Formula	Space group	Functional	Remark	Result
wurtzite magnesia	P63mc, No. 186	PET-OMat-S (machine-learned potential)	-	volume of the unit cell (Z = 2) 48.82 Å³
ZrTiS3Se	Cm, No. 8	HSE06+D3(BJ)	-	unit cell volume 243.4 Å³; number of formula units Z 2
Sr6AgIn	I4/mmm, No. 139	DFT-PBEsol	-	unit cell volume (16 atoms) 656.5 Å³
Ca4NiAg	C2/c, No. 15	DFT-r2SCAN	-	volume of the unit cell (Z = 4) 704.2 Å³; volume per atom 29.34 Å³
pyrite-type HAlO2	-	SevenNet-l3i5 (machine-learned potential)	-	conventional cell volume (16 atoms) 110.2 Å³
TiHf2S3Se3	R3, No. 146	r2SCAN+rVV10	-	unit cell volume (hexagonal axes, Z = 3) 613.6 Å³; volume per atom 22.73 Å³
Ra2SO	Imm2	r2SCAN-L	-	cell volume (16 atoms) 476.6 Å³
La2Cu2O5	P2/c, No. 13	DFT-r2SCAN	-	unit cell volume (18 atoms) 235.1 Å³
Lu3O4F	C2/m, No. 12	DFT-r2SCAN	-	cell volume (96 atoms) 1222 Å³; volume per atom 12.73 Å³
K2GeSi3O9	P63/m	DFT-r2SCAN	-	conventional cell volume (30 atoms) 378.3 Å³
rutile FeF2	P42/mnm	DFT-PBE	doubtful: it relaxed to a cell whose proportions differ from the given one's by over 8%	unit cell volume (6 atoms) 75.39 Å³; volume per atom 12.56 Å³
SnWO4	P213	DFT-r2SCAN	-	unit-cell volume 398.9 Å³; number of atoms in the cell 24